orthorhombic Zn₂Hg₃Cd₃Se₈ in Cmm2 by PET-OMat-S (machine-learned potential) → cell volume 913.6 Å³, number of formula units Z 2, volume per atom 28.55 Å³
monoclinic TaSeCl in P2₁/m by vdW-DF-cx → unit cell volume 132.4 Å³, number of formula units Z 2
rhombohedral Pd₂CaSb in R3̄m by PBEsol → cell volume (hexagonal axes, 12 atoms) 251.1 Å³
rhombohedral Ca₂AsBr in R3̄m by PBE → unit-cell volume (hexagonal axes) 346.4 Å³, number of formula units Z 3
C18H30Br2N6O8 in P-1 by r²SCAN+rVV10 → cell volume (64 atoms) 569.6 Å³, volume per atom 8.900 Å³
orthorhombic In₆PAs₄Sb in Pmm2 by GFN1-xTB (tight binding) → unit cell volume (12 atoms) 345.9 Å³
trigonal Th₂NAsO in P3m1 by PET-MAD-S 1.6 (machine-learned potential) → cell volume V 98.88 Å³, number of formula units Z 1, volume per atom 19.78 Å³
SiHBr in C2/m by r²SCAN+rVV10 → cell volume (12 atoms) 258.5 Å³
BiSc2O5 in Pc by r²SCAN+rVV10 → cell volume V (64 atoms) 820.5 Å³
tetragonal MgY₂La in P4/mmm by r2SCAN → unit-cell volume (4 atoms) 127.9 Å³
orthorhombic ZrHfGa₂P₄F₂ in Imm2 by PET-OMAD-S+D3(BJ) (machine-learned potential) → conventional cell volume 365.4 Å³, number of atoms in the cell 20
monoclinic In₃Ag₂ in C2/m by PBEsol → conventional cell volume 211.1 Å³, number of formula units Z 2, volume per atom 21.11 Å³
PbGeSi10 in P1 by PBEsol → unit cell volume 258.2 Å³, number of atoms in the cell 12, volume per atom 21.52 Å³
Li2IrI3Br3 in P1 by vdW-DF2 → unit cell volume (Z = 1) 279.8 Å³, volume per atom 31.09 Å³
gamma′-GaNi₃ by mBEEF → unit-cell volume 44.16 Å³, number of formula units Z 1
GaAl3N2Sb2 in Pm by rev-vdW-DF2 → cell volume 147.9 Å³, number of formula units Z 1